Computed values

[DFT (r2SCAN)] HfTi2N2 (Immm): incompressibility = 213 GPa
[PET-OMat-S (machine-learned potential)] rhombohedral Ta2WB6 (R-3m, rhombohedral): incompressibility = 292 GPa
[DFT (r2SCAN)] Ta6Co16Si7 G phase: incompressibility = 244 GPa
[r2SCAN+rVV10] trigonal SrLa2Se3 (P-3m1, trigonal): incompressibility = 63 GPa
[r2SCAN+rVV10] CuFe2GeC2O4F12 (C2/m): incompressibility = 58 GPa
[DFT (r2SCAN)] cubic MgHfIrAl (F-43m, cubic): incompressibility = 157 GPa
[DFT (r2SCAN)] monoclinic K2HAsO4·6H2O (Cc, monoclinic): incompressibility = 25 GPa
[BEEF-vdW] cubic barium oxide (F-43m, cubic): incompressibility = 47 GPa [experiment: BaO (Fm-3m): bulk modulus 72 GPa (adiabatic)]
[SevenNet-l3i5 (machine-learned potential)] tetragonal Ti4AuIn3 (P4/mmm, tetragonal): incompressibility = 106 GPa
[rVV10] monoclinic GeSSe (P21/c, monoclinic): incompressibility = 18 GPa
[DFT (r2SCAN)] monoclinic Mg4NF5 (C2/m, monoclinic): incompressibility = 71 GPa
[DFT (r2SCAN)] Tb2Rh3Si5 (C2/c): incompressibility = 158 GPa
[DFT (r2SCAN)] monoclinic Ca4Hf4O11 (Pm, monoclinic): incompressibility = 148 GPa
[DFT (r2SCAN)] tetragonal TaW3 (P4/mmm, tetragonal): incompressibility = 292 GPa
[SevenNet-0 (machine-learned potential)] CdIn2O4 (R3m): incompressibility = 129 GPa
[DFT (r2SCAN)] NiCu4Ga (C2/m): incompressibility = 165 GPa